| compound | symmetry | method | vib. entropy (50 K) [J/(mol K)] | vib. entropy (100 K) [J/(mol K)] | vib. entropy (200 K) [J/(mol K)] | vib. entropy (298 K) [J/(mol K)] | vib. entropy (600 K) [J/(mol K)] | vib. entropy (1000 K) [J/(mol K)] | experimental value |
|---|---|---|---|---|---|---|---|---|---|
| rock salt sodium fluoride (NaF) | - | r²SCAN | 1.8 | 10.6 | 32.4 | 49.2 | 82.2 | 107.2 | standard entropy = 51.3 J/(mol K) (villiaumite) |
| K3Nb3O6(BO3)2 | P31m | r²SCAN | 34 | 118 | 284 | 418 | 702 | 940 | - |
| BaSr2(PO4)2 | R-3m | r²SCAN | 23 | 83 | 188 | 273 | 455 | 608 | - |
| gamma-Na2UF6 | - | r²SCAN+U | 21.6 | 73.8 | 173.7 | 249.3 | 396.0 | 508.5 | - |
| BaInVF$_6$ | P3m1, No. 156 | r²SCAN+U | 44.1 | 110.7 | 216.9 | 292.5 | 440.1 | 552.6 | - |
| Ca$_5$Si$_3$ | I4/mcm, No. 140 | r²SCAN | 17.6 | 75.2 | 179.2 | 251.2 | 385.6 | 486.4 | - |
| RbFe2Se3 | Cmcm | r²SCAN+rVV10 | 42.0 | 99.0 | 181.8 | 237.0 | 338.4 | 414.0 | - |
| MnSbO$_4$ | Cmmm, No. 65 | r²SCAN+U | 4.2 | 19.8 | 60.6 | 99.0 | 186.0 | 258.0 | - |